Al$_{2}$MgO$_{4}$ spinel (#227), +0.8% uniaxial strain along [110]
functional: DFT-PBEsol
strain energy per atom: 0.444 meV per atom
uniaxial stress σ (positive in tension): 2.056 GPa